Ac2PbI2 (R-3m) by r²SCAN+rVV10 → mean Bader effective charge QB of Pb -2.06 e, mean Bader effective charge QB of Ac 1.78 e, mean Bader effective charge QB of I -0.75 e
CuIr5Mg2B2 (P4/mbm) by r2SCAN → mean Bader effective charge QB of Mg 1.66 e, mean Bader effective charge QB of Ir -0.78 e, mean Bader effective charge QB of Cu 0.20 e, mean Bader effective charge QB of B 0.18 e